Simulation summary

crystal	symmetry	case	measured	method	result
CuAu-ordered CuInTe2	P-4m2	-	-	HSE06 + SOC	a-axis electrical conductivity per relaxation time σ/τ of the undoped material at 300 K 4.4e-06 ×10¹⁸ per Ω m s; a-axis electrical conductivity per relaxation time σ/τ of the undoped material at 600 K 0.0075 ×10¹⁸ per Ω m s; a-axis electrical conductivity per relaxation time σ/τ of the undoped material at 900 K 0.12 ×10¹⁸ per Ω m s; c-axis electrical conductivity per relaxation time σ/τ of the undoped material at 300 K 4.3e-06 ×10¹⁸ per Ω m s; c-axis electrical conductivity per relaxation time σ/τ of the undoped material at 600 K 0.0074 ×10¹⁸ per Ω m s; c-axis electrical conductivity per relaxation time σ/τ of the undoped material at 900 K 0.12 ×10¹⁸ per Ω m s
cesium copper protactinium selenide (CsCuPaSe₃)	Cmcm, No. 63	-	-	r²SCAN+rVV10	formation energy per atom -1.39 eV/atom
magnesium aluminum oxide (MgAl₄O₇)	C2/c, No. 15	-	MgAl4O7 (spinel, Fd-3m): density 3.63 g/cm³ (synthetic, alumina-rich)	r2SCAN	energy above hull (E_hull) 54 meV per atom; cohesion energy 6.22 eV/atom; volumetric mass density 3.00 g/cm^3
Ag-Au-Sn compound Ag₅Au₄Sn	C2/m, No. 12	-	-	r2SCAN	formation energy per atom -0.02 eV/atom
BaAg2GaTe4	I-42m	-	-	r²SCAN+rVV10	interband imaginary permittivity ε″ at 0.5 eV 10; interband imaginary permittivity ε″ at 0.75 eV 7.7; interband imaginary permittivity ε″ at 1 eV 4.5; interband imaginary permittivity ε″ at 1.25 eV 2.8; interband imaginary permittivity ε″ at 1.5 eV 2.9; interband imaginary permittivity ε″ at 2 eV 3.3
Ti-Ni-Bi compound Ti₄NiBi₂	I4/mcm, No. 140	-	-	r2SCAN	formation energy per atom -0.34 eV/atom
berlinite-type GaPO₄	-	at 600 K	-	r2SCAN	median vg of heat-carrying phonons 2.8 km/s
K₆ZnAs₂Te	R-3m, No. 166	-	-	r²SCAN+rVV10	volumetric mass density 2.51 g/cm^3; formation energy ΔEcp relative to the most competing phases 1 meV per atom; cohesion energy 2.35 eV/atom